rhombohedral ordered Mg<sub>0.25</sub>Cd<sub>0.75</sub>S<sub>0.5</sub>Se<sub>0.5</sub> (R3m) was studied in r²SCAN, where its volume of the unit cell (hexagonal axes) equals 633.8 Å³ and its number of atoms in the cell equals 24.